{"formula": "rhodium aluminum silicide (Rh2AlSi2)", "sg": "P-3m1", "case": "element: Rh", "xc": "DFT-r2SCAN", "mean screening shift of the Rh 3d5/2 core level [eV]": 0.53}